First-principles data

sodium mercury selenide (Na2HgSe2) (space group I4/mmm, tetragonal) | PET-OMAD-S (machine-learned potential) | cell volume (10 atoms): 291.4 Å³
potassium silver selenide (KAgSe) (space group P4/nmm, tetragonal) | r2SCAN+D3(BJ)-ATM | unit-cell volume: 152.6 Å³ | number of atoms in the cell: 6
FeSnF6·6H2O (space group R-3, rhombohedral) | r2SCAN+U+rVV10 | volume of the unit cell (hexagonal axes): 797.9 Å³ | number of formula units Z: 3
CsAuSe (space group Cmcm) | r²SCAN | conventional cell volume (12 atoms): 442.9 Å³
RbAgZnS2 (space group C2/c) | PBEsol+D3(BJ) | cell volume: 448.3 Å³ | number of atoms in the cell: 20
gadolinium hafnium boride (GdHfB4) (space group P6/mmm, hexagonal) | r²SCAN | unit cell volume (Z = 1): 66.36 Å³ | volume per atom: 11.06 Å³
barium nickel oxide (BaNiO2) (space group Pnma, orthorhombic) | r2SCAN+rVV10 | unit-cell volume (16 atoms): 245.6 Å³ | volume per atom: 15.35 Å³
marcasite-type nickel diantimonide | GGA-PBE | unit cell volume (6 atoms): 129.5 Å³